Calculated properties

MACE-MPA-0 (machine-learned potential) predicts that the nickel tin fluoride NiSnF₆ (space group R3̄) has a conventional cell volume (hexagonal axes) of 331.1 Å³ and a number of atoms in the cell of 24.